dilithium oxide [Pnma] by RPA@r2SCAN (remark: doubtful: it includes the strain energy of another functional's geometry) → ΔE relative to Fm-3m 85.35 meV/atom